compound; symmetry; functional; result
Cl8 In2 K1 U1; No. 10; r²SCAN+rVV10; "unit cell volume 384.5 Å³; number of formula units Z 1"
Cu8 Ni1 Pt3; No. 164; PET-OMat-S (machine-learned potential); "volume of the conventional unit cell 154.1 Å³; number of atoms in the cell 12; volume per atom 12.84 Å³"
lead scandium niobate; No. 123; DFT-r2SCAN; "volume of the unit cell 134.4 Å³; number of formula units Z 1"
C4H6CuO6; P21/c; r²SCAN+rVV10; unit cell volume (34 atoms) 297.2 Å³
Ca1 Cd1 N4 Si2; No. 82; DFT-HSE06; cell volume (Z = 2) 190.6 Å³
Al2 As1 Ga1 In1 Sb3; No. 6; PET-OMat-S (machine-learned potential); "unit-cell volume 239.9 Å³; number of atoms in the cell 8"
Hg3 S2 Te1; No. 9; DFT-r2SCAN; "unit-cell volume 692.6 Å³; number of atoms in the cell 24"
Cu2 O2 Pt1; No. 15; DFT-PBEsol; "volume of the conventional unit cell (Z = 4) 243.1 Å³; volume per atom 12.15 Å³"